SrBi2Te4 in Cmcm, No. 63 | r²SCAN+rVV10 | occupied Te 5p band center relative to the valence band maximum: -1.80 eV
Ra2Cu2PaSe5 in C2/m, No. 12 | r²SCAN+rVV10 | occupied Se 4p band center relative to the valence band maximum: -3.91 eV
KGd2CuS4 in Cmcm, No. 63 | r²SCAN | occupied Cu 3d band center relative to the valence band maximum: -1.77 eV | sulfur 3p occupation number per atom: 4.8 | occupied S 3p band center relative to the valence band maximum: -2.82 eV
Pb3BrCl5 in C2/m, No. 12 | r²SCAN+rVV10 | occupied Cl 3p band center relative to the valence band maximum: -2.03 eV